Within SCAN, ZrVC2 [R3m] is found to have a computed energy gap of 0.00 eV.